PBE+D3(BJ) predicts that SnPtS4 (P3m1) has a unit cell volume of 123.3 Å³ and a number of atoms in the cell of 6.
r2SCAN predicts that Zr2Ni2P3 (C2/m) has a unit-cell volume (28 atoms) of 421.4 Å³.